A-lanthanum oxide, hafnium dopant on a lanthanum site adjacent to a missing oxygen atom | r2SCAN | (3+/2+) triple donor level above the valence band: 3.24 eV | (2+/1+) double donor level above the valence band: 3.62 eV
K2ZrGe2O7 (C2/c), N on O's site, site 4e at 0 0.14 0.25 | HSE06 (remark: further charges may be stable) | (3+/0) transition level above the valence band: 1.67 eV | (3+/0) transition level below the conduction band: 4.27 eV | (0/1-) acceptor level above the valence band: 2.36 eV | (0/1-) acceptor level below the conduction band: 3.58 eV
monoclinic ordered CuGa0.5Al0.5SeS (No. 5), missing aluminum atom | HSE06 | (0/1-) acceptor level above the valence band: 0.08 eV | (0/1-) acceptor level below the conduction band: 2.09 eV | (1-/2-) double acceptor level above the valence band: 0.86 eV | (1-/2-) double acceptor level below the conduction band: 1.31 eV | (2-/3-) triple acceptor level above the valence band: 1.41 eV | (2-/3-) triple acceptor level below the conduction band: 0.76 eV
cotunnite-type CaH2 (Pnma), interstitial H | r²SCAN with HSE06 band edges | (1+/1-) transition level above the valence band: 2.37 eV | (1+/1-) transition level below the conduction band: 1.69 eV